| formula | method | valence band discontinuity ΔE_v (positive if higher in the film) [eV] | conduction band discontinuity ΔE_c (positive if higher in the film) [eV] |
|---|---|---|---|
| CsCuO(110) covered by iron diarsenide (010) | r2SCAN+rVV10 with HSE06 band edges | -0.44 | -1.31 |